First-principles data

Formula  System  Theory  Unrelaxed E_form [eV]  Change in total magnetic moment [μB]
double perovskite Ba2O6OsZn  neutral Ba vacancy defect, μ_Ba at the Ba-rich limit  r2SCAN meta-GGA  7.84  -2